When MgMnSe2 in R3m is calculated with r²SCAN+rVV10, the isochoric heat capacity CV at T = 50 K is 32.0 J/(mol K), the isochoric heat capacity CV at T = 100 K is 61.2 J/(mol K), the isochoric heat capacity CV at T = 200 K is 85.6 J/(mol K), the isochoric heat capacity CV at T = 298 K is 92.8 J/(mol K), the isochoric heat capacity CV at T = 600 K is 98.0 J/(mol K) and the isochoric heat capacity CV at T = 1000 K is 99.2 J/(mol K).
We ran r2SCAN on Pd₄Ni₂P₃ in Amm2 and found that its hull distance is 55 meV atom⁻¹, its cohesive energy per atom is 4.44 eV per atom, its DOS at the Fermi level is 0.54 per eV per atom, its unenhanced Sommerfeld coefficient γ is 11.43 mJ/(mol K²) and its mass density is 8.87 g/cm3.